DFT results

[r²SCAN] Mg₂Ag₅Al₅ (Pmmm, orthorhombic): colour CIELAB (L*) = 86, colour CIELAB (a*) = 0.00, colour CIELAB (b*) = -1, colour CIELAB (C*) = 2
[r²SCAN+rVV10 with HSE06 band edges] cubic YH₂(111)/rhombohedral Ga₂O₃(0001) Schottky contact (remark: this method failed a lab check: a barrier's change between two metals on one substrate): electron barrier = -0.00413 eV, hole barrier = 4.64 eV
[r²SCAN] Ba2LaRh (P4/nmm): volume = 43.5 Å³ per atom
[r²SCAN+rVV10] SrBiAuSe3 (P21/m): absorption of a small sphere in water (400 to 700 nm) = 5.3 μm²/μm³, absorption of a small sphere in water (700 to 1350 nm) = 2.6 μm²/μm³
[r²SCAN] NbNi₂Rh (P4/mmm, tetragonal): bulk modulus = 242 GPa
[HSE06] ZnMn₃N₂ (P6₃/mmc, hexagonal): computed band gap = 0.00 eV
[r²SCAN] Ti6VRh5 (Cmmm): width of hyperbolic range = 0.00 eV, mean interband ε2 from 800 to 2500 nm = 46
[r²SCAN] Cu5S2Cl3 (P3m1): contrast of the reflectance between polarisations at 555 nm = 1 points
[r²SCAN] Nb12PtIn3 (Pmmm): states at the Fermi level = 1.14 per eV per atom
[r²SCAN] Sc₆CO₃N₂ (C2/m, monoclinic): states at the Fermi level = 0.22 per eV per atom
[r²SCAN] CaV2O6 (C2/m): highest phonon frequency = 1050 cm-1, highest longitudinal phonon frequency at gamma = 1050 cm-1, mean phonon frequency = 401 cm-1, Debye temperature of the mean phonon frequency = 769 K, widest phonon gap = 57 cm-1, zero point energy = 74.5 meV/atom
[PBEsol] Sc₆AsPS₄ (Pmmm, orthorhombic), superlattice with 1/1 periodicity: computed band gap = 0.00 eV
[PET-MAD-S 1.6 (machine-learned potential)] LiPd₄In (F4̄3m, cubic): volume = 16.9 Å³ per atom
[r²SCAN+rVV10] K₂CuTaSe₄ (Fddd, orthorhombic): electrons per atom (filled shells, K 3p) = 6.0, band centre from the valence band top (filled shells, K 3p) = -13.74 eV, electrons per atom (filled shells, Cu 3d) = 9.7, band centre from the valence band top (filled shells, Cu 3d) = -1.83 eV, electrons per atom (filled shells, Ta 5d) = 3.9, electrons per atom (filled shells, Se 4p) = 4.7
[Meep, on r²SCAN+U with the gap of HSE06] gamma-Ti3O5 (C2/c): wire-grid extinction ratio at 365 nm = 2.3 dB, wire-grid transmittance at 365 nm = 88 %
[r²SCAN] TlAgO2 (R-3m): states at the Fermi level per eV per atom of its element (Tl 6s) = 0.007, states at the Fermi level per eV per atom of its element (Tl 6p) = 0.001, states at the Fermi level per eV per atom of its element (Ag 4d) = 0.23, states at the Fermi level per eV per atom of its element (O 2p) = 0.094
[r²SCAN+rVV10 with HSE06 band edges] B1 LiF(100)/tetragonal AgLaOS(001) heterojunction, fit 2: valence offset (film less substrate) = -5.36 eV, conduction offset (film less substrate) = 4.09 eV
[r²SCAN with HSE06 band edges] In₆S₇ (P2₁/m, monoclinic), N replacing S, site 2e, (x, y, z) = (0.56, 0.25, 0.59), μ limit with the lowest defect E_form (remark: further charges may be stable): formation energy with Fermi level in mid gap = 2.28 eV
[r²SCAN] Ti₅Rh₆Cu (Immm, orthorhombic): nearest neighbours (Ti–Rh) = 2.57 Å, nearest neighbours (Rh–Cu) = 2.73 Å
[r²SCAN] BaZnGaAl2 (I4mm): plasma frequency = 4.55 eV, rms Fermi velocity = 6.62 ×10⁵ m/s, resistivity times mean free path = 17.5 ×10⁻¹⁶ Ω m², lowest plasma frequency = 3.00 eV, highest plasma frequency = 5.15 eV, resistivity times mean free path along best axis = 14.4 ×10⁻¹⁶ Ω m²
[r²SCAN + spin-orbit coupling] SrSb₂F₁₂ (P1̄, triclinic), n-type conduction: highest power factor over relaxation time (300 K) = 3.5 ×10¹⁰ W/(m K² s), highest power factor over relaxation time (600 K) = 9.6 ×10¹⁰ W/(m K² s), highest power factor over relaxation time (900 K) = 16 ×10¹⁰ W/(m K² s)
[r²SCAN+rVV10] zirconium zinc oxide glass (Zn/(Zr+Zn) = 0.37) (remark: a learned potential made the glass; this method failed its lab check; its conductivities tend to be low): Allen-Feldman thermal conductivity at 300 K = 0.999 W/(m K), thermal diffusivity at 300 K = 0.379 mm²/s
[r²SCAN] Rh4LiGaGe2 (P4/mmm), on the lattice of Co4LiGaGe2: density of states within about 0.2 eV of the Fermi level = 0.292 states/eV per atom
[HSE06] Na₂Sb₂STe₂Se (P1, triclinic): mean electron mass = 0.17 electron masses
[r²SCAN] BaZnAlF7 (P21/c): electron Frohlich coupling = 4.48, electron polaron binding = 210 meV, electron polaron mass = 1.8 m_e, mean longitudinal polar phonon = 44 meV
[r²SCAN] Ta2Mo2C3 (P4/nmm), (110) surface: work function = 3.99 eV
[r²SCAN+rVV10] C35H24Cu2N2O14 (P-1): volume = 10.8 Å³ per atom
[r²SCAN] KNdP₄O₁₂ (P2₁, monoclinic): mean Bader basin volume (K) = 20.1 Å³, mean Bader basin volume (Nd) = 16.0 Å³, mean Bader basin volume (P) = 2.9 Å³, mean Bader basin volume (O) = 16.5 Å³
[phonons alone in r²SCAN, at 300 K] Mn5Si3-type Zr₅Si₃: mean free path of electrons at 300 K in r2SCAN, with any correction for spin-orbit coupling = 7.0 nm, phonon-limited resistivity at 300 K = 38.58 μΩ cm
[r²SCAN+rVV10] Bi₂In₄S₉ (P2₁/m, monoclinic): energy of formation = -0.67 eV per atom
[r²SCAN] Co₂Si₃P (P4̄m2, tetragonal): wavelength (dip in reflectance) = 660 nm, reflectance (dip in reflectance) = 31 %
[PBEsol] Hf₄ZrN₄ (I4/m, tetragonal), under biaxial strain of -1.5% in the (001) plane: energy relative to the unstrained cell = 8.155 meV/atom, mean in-plane stress, positive in tension = -6.826 GPa